Simulation summary

MACE-MPA-0 (machine-learned potential) gives LaCeMn2Al6 (space group #225) a Voigt–Reuss–Hill shear modulus of 62.39 GPa, a polycrystalline Young's modulus (Hill) of 153.8 GPa, a second-order elastic constant C11 of 236.2 GPa, a second-order elastic constant C12 of 25.61 GPa, a second-order elastic constant C44 of 43.33 GPa and a VRH Poisson's ratio of 0.232.
MACE-MPA-0 (machine-learned potential) predicts that BaIn2PbO6 (space group #148) has a Voigt–Reuss–Hill shear modulus of 30.50 GPa, a polycrystalline Young's modulus (Hill) of 80.51 GPa, a second-order elastic constant C11 of 160.0 GPa, a second-order elastic constant C12 of 66.85 GPa, a second-order elastic constant C13 of 32.33 GPa and a second-order elastic constant C33 of 109.9 GPa.
SevenNet-0 (machine-learned potential) gives BaHfRuAs2 (space group I-4m2) a Voigt–Reuss–Hill shear modulus of 13.22 GPa, a polycrystalline Young's modulus (Hill) of 36.79 GPa, a second-order elastic constant C11 of 77.06 GPa, a second-order elastic constant C12 of 57.21 GPa, a second-order elastic constant C13 of 42.82 GPa and a second-order elastic constant C33 of 70.73 GPa.
MACE-MPA-0 (machine-learned potential) gives CdZrO3 (cadmium zirconate) (space group #167) a Voigt–Reuss–Hill shear modulus of 57.83 GPa, a polycrystalline Young's modulus (Hill) of 154.7 GPa, a second-order elastic constant C11 of 281.4 GPa, a second-order elastic constant C12 of 152.4 GPa, a second-order elastic constant C13 of 107.9 GPa and a second-order elastic constant C33 of 184.0 GPa.
PET-OMat-S (machine-learned potential) predicts that Na2LaBiTe2S2 (space group #10) has a Voigt–Reuss–Hill shear modulus of 18.18 GPa, a polycrystalline Young's modulus (Hill) of 45.36 GPa, a largest normal-mode wavenumber at the simulation cell's Brillouin-zone center of 213.2 cm⁻¹, a VRH Poisson's ratio of 0.248, a longitudinal wave velocity of the polycrystalline aggregate of 3.337 km/s and a polycrystalline transverse sound velocity of 1.933 km/s.
hybrid DFT (HSE06) gives half-Heusler ZrRhSb a Voigt–Reuss–Hill shear modulus of 73.71 GPa, a polycrystalline Young's modulus (Hill) of 190.9 GPa, a second-order elastic constant C11 of 248.2 GPa, a second-order elastic constant C12 of 108.5 GPa, a second-order elastic constant C44 of 76.40 GPa and a VRH Poisson's ratio of 0.295.
DFT (PBEsol) predicts that Ga7AlSb8 (space group R3m) has a Voigt–Reuss–Hill shear modulus of 30.41 GPa, a polycrystalline Young's modulus (Hill) of 76.21 GPa, a second-order elastic constant C11 of 96.55 GPa, a second-order elastic constant C12 of 31.31 GPa, a second-order elastic constant C13 of 26.23 GPa and a second-order elastic constant C33 of 102.5 GPa.
MACE-MPA-0 (machine-learned potential) gives La2Co3Ga (space group #166) a Voigt–Reuss–Hill shear modulus of 24.14 GPa, a polycrystalline Young's modulus (Hill) of 66.68 GPa, a second-order elastic constant C11 of 135.9 GPa, a second-order elastic constant C12 of 60.36 GPa, a second-order elastic constant C13 of 72.40 GPa and a second-order elastic constant C33 of 166.5 GPa.
PET-OMat-S (machine-learned potential) gives RbTlZn2Bi2 (space group #164) a Voigt–Reuss–Hill shear modulus of 12.66 GPa, a polycrystalline Young's modulus (Hill) of 31.66 GPa, a second-order elastic constant C11 of 54.92 GPa, a second-order elastic constant C12 of 21.72 GPa, a second-order elastic constant C13 of 9.90 GPa and a second-order elastic constant C33 of 21.86 GPa.
SevenNet-0 (machine-learned potential) predicts that ZrMn6GaPb5 (space group #187) (remark: not the ground state) has a Voigt–Reuss–Hill shear modulus of 35.78 GPa, a polycrystalline Young's modulus (Hill) of 90.68 GPa, a second-order elastic constant C11 of 128.6 GPa, a second-order elastic constant C12 of 41.51 GPa, a second-order elastic constant C13 of 25.91 GPa and a second-order elastic constant C33 of 139.9 GPa.
DFT (r2SCAN) predicts that FrKMnF5 (space group #47) has a Voigt–Reuss–Hill shear modulus of 11.08 GPa, a polycrystalline Young's modulus (Hill) of 28.93 GPa, a maximum local spin moment of 3.409 μB, a VRH Poisson's ratio of 0.306, a longitudinal wave velocity of the polycrystalline aggregate of 3.027 km/s and a polycrystalline transverse sound velocity of 1.601 km/s.
DFT (LDA) predicts that Pb6S5Se (space group #164) has a Voigt–Reuss–Hill shear modulus of 36.07 GPa, a polycrystalline Young's modulus (Hill) of 91.04 GPa, a second-order elastic constant C11 of 109.4 GPa, a second-order elastic constant C12 of 31.96 GPa, a second-order elastic constant C13 of 49.58 GPa and a second-order elastic constant C33 of 92.09 GPa.
PET-MAD-S 1.6 (machine-learned potential) predicts that Ag2ZnGeSe2Te2 (space group #1) has a Voigt–Reuss–Hill shear modulus of 10.15 GPa, a polycrystalline Young's modulus (Hill) of 28.26 GPa, a VRH Poisson's ratio of 0.392, a longitudinal wave velocity of the polycrystalline aggregate of 3.171 km/s, a polycrystalline transverse sound velocity of 1.339 km/s and a Debye temperature from elastic wave velocities of 148.3 K.
DFT (PBEsol) predicts that Sr3Mg3In2Ga (space group #189) has a Voigt–Reuss–Hill shear modulus of 18.46 GPa, a polycrystalline Young's modulus (Hill) of 46.96 GPa, a second-order elastic constant C11 of 52.24 GPa, a second-order elastic constant C12 of 21.10 GPa, a second-order elastic constant C13 of 29.71 GPa and a second-order elastic constant C33 of 43.23 GPa.
DFT (r2SCAN) predicts that BaHOBr (space group P63mc) (on the lattice of SrHOBr) has a Voigt–Reuss–Hill shear modulus of 11.88 GPa, a polycrystalline Young's modulus (Hill) of 33.37 GPa, a second-order elastic constant C11 of 70.12 GPa, a second-order elastic constant C12 of 56.78 GPa and a second-order elastic constant C13 of 41.86 GPa.
MACE-MPA-0 (machine-learned potential) predicts that Ca3Cu4Ga4 (space group #217) has a Voigt–Reuss–Hill shear modulus of 24.77 GPa, a polycrystalline Young's modulus (Hill) of 65.37 GPa, a second-order elastic constant C11 of 95.22 GPa, a second-order elastic constant C12 of 43.08 GPa, a second-order elastic constant C44 of 23.93 GPa and a VRH Poisson's ratio of 0.320.
PET-OMat-S (machine-learned potential) predicts that Nb2CoSi2 (space group #71) has a Voigt–Reuss–Hill shear modulus of 128.6 GPa, a polycrystalline Young's modulus (Hill) of 318.1 GPa, a VRH Poisson's ratio of 0.236, a longitudinal wave velocity of the polycrystalline aggregate of 7.308 km/s, a polycrystalline transverse sound velocity of 4.293 km/s and a Debye temperature from elastic wave velocities of 583.4 K.
DFT (PBEsol) predicts that Nb4Co3IrPb4 (space group #215) has a Voigt–Reuss–Hill shear modulus of 61.81 GPa, a polycrystalline Young's modulus (Hill) of 164.5 GPa, a largest normal-mode wavenumber at the simulation cell's Brillouin-zone center of 260.1 cm⁻¹, a mixing enthalpy with respect to F-43m NbIrPb and F-43m NbCoPb of 13.50 meV/atom, a VRH Poisson's ratio of 0.331 and a longitudinal wave velocity of the polycrystalline aggregate of 4.565 km/s.
DFT (PBEsol) predicts that BeHg2ZnSeTe3 (space group Pm) has a Voigt–Reuss–Hill shear modulus of 20.44 GPa, a polycrystalline Young's modulus (Hill) of 53.82 GPa, a largest normal-mode wavenumber at the simulation cell's Brillouin-zone center of 483.7 cm⁻¹, a mixing enthalpy with respect to Pmm2 Hg3ZnSeTe3 and Pmm2 Be3ZnSeTe3 of 14.07 meV/atom, a VRH Poisson's ratio of 0.317 and a longitudinal wave velocity of the polycrystalline aggregate of 3.307 km/s.
PET-OMAD-S+D3(BJ) (machine-learned potential) predicts that ScBiTe3 (space group #160) has a Voigt–Reuss–Hill shear modulus of 26.61 GPa, a polycrystalline Young's modulus (Hill) of 67.14 GPa, a second-order elastic constant C11 of 76.63 GPa, a second-order elastic constant C12 of 24.64 GPa, a second-order elastic constant C13 of 34.81 GPa and a second-order elastic constant C33 of 82.55 GPa.
DFT (r2SCAN) gives NbP2 (niobium diphosphide) (space group #12) a Voigt–Reuss–Hill shear modulus of 111.2 GPa, a polycrystalline Young's modulus (Hill) of 271.1 GPa, a VRH Poisson's ratio of 0.219, a longitudinal wave velocity of the polycrystalline aggregate of 7.605 km/s, a polycrystalline transverse sound velocity of 4.564 km/s and a Debye temperature from elastic wave velocities of 595.9 K.
MACE-MPA-0 (machine-learned potential) gives LaOH (space group #166) a Voigt–Reuss–Hill shear modulus of 42.48 GPa, a polycrystalline Young's modulus (Hill) of 108.5 GPa, a second-order elastic constant C11 of 158.6 GPa, a second-order elastic constant C12 of 63.82 GPa, a second-order elastic constant C13 of 44.39 GPa and a second-order elastic constant C33 of 118.9 GPa.
DFT (PBEsol) gives Rb2ScSbS4 (space group #10) a Voigt–Reuss–Hill shear modulus of 28.65 GPa, a polycrystalline Young's modulus (Hill) of 71.64 GPa, a VRH Poisson's ratio of 0.250, a longitudinal wave velocity of the polycrystalline aggregate of 4.732 km/s and a polycrystalline transverse sound velocity of 2.730 km/s.
r²SCAN+D3(BJ) gives Te2AsPS (space group #12) a Voigt–Reuss–Hill shear modulus of 24.39 GPa, a polycrystalline Young's modulus (Hill) of 60.15 GPa, a largest normal-mode wavenumber at the simulation cell's Brillouin-zone center of 301.8 cm⁻¹ and a VRH Poisson's ratio of 0.233.
SevenNet-0+D3(BJ) (machine-learned potential) predicts that ordered Rb0.5Li1.5S (space group #12) has a Voigt–Reuss–Hill shear modulus of 15.27 GPa, a polycrystalline Young's modulus (Hill) of 38.79 GPa, a VRH Poisson's ratio of 0.270, a longitudinal wave velocity of the polycrystalline aggregate of 4.470 km/s, a polycrystalline transverse sound velocity of 2.510 km/s and a Debye temperature from elastic wave velocities of 309.2 K.
PET-MAD-S 1.6 (machine-learned potential) gives Rb3Li3ZnCd2S6 (space group #22) a Voigt–Reuss–Hill shear modulus of 15.39 GPa, a polycrystalline Young's modulus (Hill) of 39.01 GPa, a largest normal-mode wavenumber at the simulation cell's Brillouin-zone center of 404.5 cm⁻¹, a mixing enthalpy with respect to I-4m2 RbLiCdS2 and I-4m2 RbLiZnS2 of -2.675 meV/atom, a VRH Poisson's ratio of 0.267 and a longitudinal wave velocity of the polycrystalline aggregate of 3.682 km/s.
MACE-MPA-0 (machine-learned potential) predicts that TaFe4Au (space group #216) has a Voigt–Reuss–Hill shear modulus of 91.52 GPa, a polycrystalline Young's modulus (Hill) of 236.9 GPa, a second-order elastic constant C11 of 303.2 GPa, a second-order elastic constant C12 of 136.2 GPa, a second-order elastic constant C44 of 97.32 GPa and a VRH Poisson's ratio of 0.294.
DFT (PBEsol) predicts that Hg5SSeTe3 (space group #8) has a Voigt–Reuss–Hill shear modulus of 14.23 GPa, a polycrystalline Young's modulus (Hill) of 38.67 GPa, a largest normal-mode wavenumber at the simulation cell's Brillouin-zone center of 235.8 cm⁻¹, a VRH Poisson's ratio of 0.359, a longitudinal wave velocity of the polycrystalline aggregate of 2.851 km/s and a polycrystalline transverse sound velocity of 1.338 km/s.
PET-OMAD-S (machine-learned potential) predicts that hP12-tungsten diboride has a Voigt–Reuss–Hill shear modulus of 205.7 GPa, a polycrystalline Young's modulus (Hill) of 504.8 GPa, a second-order elastic constant C11 of 548.0 GPa, a second-order elastic constant C12 of 148.6 GPa, a second-order elastic constant C13 of 186.5 GPa and a second-order elastic constant C33 of 651.7 GPa.
PET-MAD-S 1.6 (machine-learned potential) gives LaAgAs (space group #194) a Voigt–Reuss–Hill shear modulus of 26.94 GPa, a polycrystalline Young's modulus (Hill) of 71.50 GPa, a second-order elastic constant C11 of 115.2 GPa, a second-order elastic constant C12 of 64.72 GPa, a second-order elastic constant C13 of 49.96 GPa and a second-order elastic constant C33 of 78.89 GPa.
PET-OMat-S (machine-learned potential) gives MgPdO3 (space group #148) a Voigt–Reuss–Hill shear modulus of 73.07 GPa, a polycrystalline Young's modulus (Hill) of 189.1 GPa, a second-order elastic constant C11 of 268.9 GPa, a second-order elastic constant C12 of 115.1 GPa, a second-order elastic constant C13 of 103.1 GPa and a second-order elastic constant C33 of 208.1 GPa.
EAM (force field) predicts that Co2CuAl (space group P4/mmm) has a Voigt–Reuss–Hill shear modulus of 35.55 GPa, a polycrystalline Young's modulus (Hill) of 93.97 GPa, a second-order elastic constant C11 of 106.9 GPa, a second-order elastic constant C12 of 81.57 GPa, a second-order elastic constant C13 of 73.14 GPa and a second-order elastic constant C33 of 120.4 GPa.